## C₁₀H₁₆ClCuN₄S₂ (space group C2/c, #15)
r2SCAN+rVV10 results
E_form: -0.13 eV atom⁻¹

## La3Pd8In (space group R3m)
r2SCAN results
E_form: -0.77 eV atom⁻¹

## NaZn₉Ga₂ (space group I4₁/amd, #141)
r2SCAN results
E_form: -0.04 eV atom⁻¹

## Nb3Te0.5Au0.5 (space group Pm-3n), random alloy
r2SCAN results
E_form: -0.17 eV atom⁻¹

## Cs(NH₃)₂Te (space group C2/c, #15)
r2SCAN+rVV10 results
E_form: -0.49 eV atom⁻¹

## Mn₂IrSi (space group F4̄3m, #216)
SevenNet-l3i5 (machine-learned potential) results
E_form: -0.43 eV atom⁻¹

## Cu2HgGeS2Te2 (space group Fmm2)
PET-OMAD-S (machine-learned potential) results
E_form: -0.16 eV atom⁻¹

## Cd₃SSe₂ (space group I4̄m2, #119)
LDA results
E_form: -0.57 eV atom⁻¹

## CoCrTe₂ (space group P2₁/c, #14)
r2SCAN+rVV10 results
E_form: -0.18 eV atom⁻¹

## Pt2MnSi (space group Cmcm)
r2SCAN results
E_form: -0.73 eV atom⁻¹

## TaPd₁₄Cu (space group P4/mmm, #123)
r2SCAN results
E_form: -0.18 eV atom⁻¹

## NbCoCu₄ (space group F4̄3m, #216)
BLYP results
E_form: 0.11 eV atom⁻¹

## Hf₄AuGaC₂ (space group P6̄m2, #187)
r2SCAN results
E_form: -0.81 eV atom⁻¹

## LiEu4(CN2)3I3 (space group P63/mmc)
r2SCAN results
E_form: -1.18 eV atom⁻¹

## anorpiment (arsenic trisulfide)
r2SCAN+rVV10 results
E_form: -0.17 eV atom⁻¹
experiment: As2S3 (α, orpiment, P21/c): formation enthalpy -85.8 kJ/mol (298.15 K)

## Ti₂WCr₃ (space group P4/mmm, #123)
PBEsol results
E_form: 0.03 eV atom⁻¹